Computed values

When Sn$_{2}$In$_{3}$PdBa$_{3}$ (space group P$\bar{6}$2m, hexagonal) is calculated with DFT (r2SCAN), the shortest Pd–In bond length is 3.11 Å, the shortest In–Sn bond length is 3.19 Å and the shortest Ba–Pd bond length is 3.22 Å.
When MnPd8Ga2 (space group C2/m) is calculated with DFT (r2SCAN), the shortest Pd–Ga bond length is 2.48 Å and the shortest Mn–Pd bond length is 2.59 Å.